DFT results

Formula & Functional & Calculated bandgap of In₀.₁₂₅Al₀.₃₁₂₅Ga₀.₅₆₂₅N [eV] \\
\hline
In₀.₂₅Al₀.₄₃₇₅Ga₀.₃₁₂₅N/In₀.₁₂₅Al₀.₃₁₂₅Ga₀.₅₆₂₅N heterojunction, pseudomorphic on GaN(10−10) & HSE06 with spin–orbit coupling & 3.237 \\